Computed values

| Crystal | Space group | Functional | Remark | Result |
|---|---|---|---|---|
| half-Heusler NaMgP | F4̄3m | rSCAN | - | volume of the conventional unit cell 253.6 Å³; number of atoms in the cell 12 |
| CsAg2I3 | P-4m2 | r²SCAN+rVV10 | - | volume of the conventional unit cell 230.2 Å³; number of atoms in the cell 6; volume per atom 38.36 Å³ |
| HfSnSe₄ | C2/m | PBE+D3(BJ) | - | volume of the conventional unit cell 301.5 Å³; number of formula units Z 2 |
| ScTi₂Fe₃ | P4/mmm | DFT-PBEsol | - | volume of the conventional unit cell (Z = 1) 78.22 Å³; volume per atom 13.04 Å³ |
| Mn8InSn3S16 | Pmmm | DFT-r2SCAN | - | volume of the conventional unit cell (Z = 1) 558.3 Å³ |
| KBaAu₂Al₂ | Cm | PET-OMat-S (machine-learned potential) | - | volume of the conventional unit cell (Z = 2) 322.3 Å³ |
| HfPt₂S₃Se₃ | P3m1 | r²SCAN+D3(BJ) | - | volume of the conventional unit cell (Z = 1) 189.1 Å³; volume per atom 21.01 Å³ |
| 1T-TiS₂ | - | vdW-DF-cx | - | volume of the conventional unit cell 54.81 Å³; number of formula units Z 1; volume per atom 18.27 Å³ |
| stannite Cu2CdSnSe4 | I-42m | PET-MAD-S 1.6+D3(BJ) (machine-learned potential) | - | volume of the conventional unit cell (Z = 2) 386.3 Å³; volume per atom 24.14 Å³ |
| Se | Pbam | DFT (LDA) | - | volume of the conventional unit cell 85.97 Å³; number of atoms in the cell 4; volume per atom 21.49 Å³ |
| MgMoO₄ | P1̄ | DFT-HSE06 | - | volume of the conventional unit cell 130.7 Å³; number of atoms in the cell 12; volume per atom 10.89 Å³ |
| YGaS₂ | R3̄m | DFT-HSE06 | - | volume of the conventional unit cell (hexagonal axes) 288.5 Å³; number of atoms in the cell 12; volume per atom 24.04 Å³ |
| CoNiAsI | P3m1 | DFT (LDA) | - | volume of the conventional unit cell (4 atoms) 77.32 Å³; volume per atom 19.33 Å³ |
| Bi₃In₅Se₁₂ | Ia3̄d | HSE06+D3 | - | volume of the conventional unit cell 4301 Å³; number of atoms in the cell 160 |
| HfTiO₄ | I4₁/amd | DFT-PBE | - | volume of the conventional unit cell (24 atoms) 244.9 Å³ |
| VO(PO4) | P4/n | r²SCAN+rVV10 | - | volume of the conventional unit cell 153.0 Å³; number of atoms in the cell 14 |
| Ti6PdCd | Pm-3 | PET-MAD-S 1.6 (machine-learned potential) | - | volume of the conventional unit cell (8 atoms) 134.2 Å³; volume per atom 16.78 Å³ |
| K₂NaI₂Br | Immm | DFT-PBEsol | - | volume of the conventional unit cell (Z = 2) 449.0 Å³ |
| MgMnSe2 | P-4m2 | DFT-r2SCAN | - | volume of the conventional unit cell (Z = 1) 102.6 Å³; volume per atom 25.64 Å³ |
| LaTh | P4/mmm | DFT-r2SCAN | - | volume of the conventional unit cell (Z = 1) 67.30 Å³ |
| Ti2GeO6 | P321 | DFT-r2SCAN | - | volume of the conventional unit cell 268.9 Å³; number of formula units Z 3; volume per atom 9.960 Å³ |
| Sn2P2S6 | Pc | DFT-HSE06 | it relaxed far from the starting structure | volume of the conventional unit cell (20 atoms) 508.4 Å³ |
| In₂Ga₃P₅ | Cm | GFN1-xTB (tight binding) | - | volume of the conventional unit cell 472.8 Å³; number of formula units Z 2 |
| SrGe₂I₆ | C2/m | r²SCAN+rVV10 | - | volume of the conventional unit cell 706.0 Å³; number of formula units Z 2 |